compound	space group	case	theory	remark	result	experiment
C$_{14}$H$_{16}$O$_3$S	P-1, no. 2	-	r²SCAN+rVV10	-	electrons per atom (filled shells, S 3p) 4.0; band centre from the valence band top (filled shells, S 3p) -2.51 eV	-
chalcopyrite CdSnAs$_2$	-	hole carriers	r²SCAN + SOC	The undoped crystal's own electrons and holes change the coefficient by 10 μV/K or more up to 10¹⁹ per cm³ at 300 K, up to 10¹⁹ at 600 K and up to 10²⁰ at 900 K, and the second set's often at heavier doping and lower temperature too. Those values, of which some even have their sign reversed, hang on the gap, and on giving electrons and holes the same relaxation time. r2SCAN usually makes a gap too narrow. HSE06 gives these bands a gap of 0.25 eV	Seebeck coefficient at 300 K (doping 1e+18 per cm³) 34 μV/K; Seebeck coefficient at 300 K (doping 1e+19 per cm³) 199 μV/K; Seebeck coefficient at 300 K (doping 1e+20 per cm³) 101 μV/K; Seebeck coefficient at 300 K (doping 1e+21 per cm³) 42 μV/K	-
hexagonal BeO (11-20) on an orthorhombic MgB$_4$ (101) substrate, fit 2	-	-	r²SCAN+rVV10	-	work of separation 1.46 J/m²; shortest distance across 1.60 Å; interface dipole 0.0729 eV	-
Ni$_2$RuPtAl$_4$	R-3m, no. 166	-	DFT-r2SCAN	-	resistivity times mean free path along worst axis 14.2 ×10⁻¹⁶ Ω m²	-
IrBiAs	P21/c	electrons	r²SCAN + SOC	The undoped crystal's own electrons and holes change the coefficient by 10 μV/K or more up to 10¹⁹ per cm³ at 300 K, up to 10¹⁹ at 600 K and up to 10²⁰ at 900 K, and the second set's often at heavier doping and lower temperature too. Those values, of which some even have their sign reversed, hang on the gap, and on giving electrons and holes the same relaxation time. r2SCAN usually makes a gap too narrow. HSE06 gives these bands a gap of 0.35 eV	Seebeck coefficient at 900 K (doping 1e+18 per cm³) -2 μV/K; Seebeck coefficient at 900 K (doping 1e+19 per cm³) -25 μV/K; Seebeck coefficient at 900 K (doping 1e+20 per cm³) -154 μV/K; Seebeck coefficient at 900 K (doping 1e+21 per cm³) -93 μV/K	-
C12H24N2O2	P21/c	-	r²SCAN+rVV10	-	electrons per atom (filled shells, C 2p) 2.9; band centre from the valence band top (filled shells, C 2p) -4.55 eV; electrons per atom (filled shells, H 1s) 0.7; band centre from the valence band top (filled shells, H 1s) -4.92 eV; electrons per atom (filled shells, O 2p) 4.8; band centre from the valence band top (filled shells, O 2p) -3.22 eV	-
VFeF6	R-3	-	DFT-HSE06	-	calculated widest gap near the Fermi level 2.549 eV; calculated gap between filled and empty levels 2.295 eV; largest spin moment on one atom 4.279 μB	-
B2 CoAl	-	-	BEEF-vdW, with its ensemble's spread	-	formation energy -0.58 eV per atom	formation enthalpy = -26 kcal/mol (298 K)
BeCd$_2$STe$_2$	P6$_3$mc, no. 186	-	DFT-HSE06	-	calculated smallest direct gap 1.186 eV	-
Li$_3$AlSiO$_5$	Pna2$_1$, no. 33	at T = 300 K	DFT-r2SCAN	-	frequency below which heat is carried (50%) 86 cm-1; frequency below which heat is carried (90%) 193 cm-1	-
CsOsCl6	R-3m	-	DFT-HSE06	-	calculated band gap 2.29 eV	-
Ti6RuTeSe	P-6	-	optB86b-vdW	-	density of states within about 0.4 eV of the Fermi level 0.986 states/eV per atom	-
Sc$_4$Ru$_3$Ga	R-3m, no. 166	-	DFT-r2SCAN	-	states at the Fermi level 0.49 per eV per atom	-
Tl2MgSnSe4	I-42m	-	DFT-HSE06	-	calculated band gap 1.07 eV	-
Mn$_5$As$_4$	Cmc2$_1$, no. 36	-	r²SCAN+DMFT at 600 K with no U on the anions and a fixed double counting	-	daylight transmittance of a metal's 10 nm film by DMFT 25 %; paramagnet's gap in DMFT's optics 0.0 eV; weight of the conductivity under 0.5 eV by DMFT, as a share of the bands' 74 %; absorption coefficient at 5000 nm by DMFT 19.4 per μm; reflectance at 5000 nm by DMFT 77 %; solar absorptance of a flat surface by DMFT 44.9 %	-
Sr$_2$TcO$_4$	I4/mmm, no. 139	-	DFT-r2SCAN	-	elastic constant (C11) 283 GPa; elastic constant (C12) 67.6 GPa; elastic constant (C13) 78.2 GPa; elastic constant (C33) 260 GPa; elastic constant (C44) 66.8 GPa; elastic constant (C66) 60.9 GPa	-